## Sb(0001) (R-3m) on a La2Zr2O7(110) (Fd-3m) substrate
r²SCAN+rVV10 results
minimum interfacial distance: 3.18 angstrom
dipole-induced potential shift at the interface: 0.144 eV

## Ge4SeS3 [P-1, no. 2]
DFT (r2SCAN) results
Fröhlich α for holes: 0.76
electron Fröhlich coupling constant: 0.49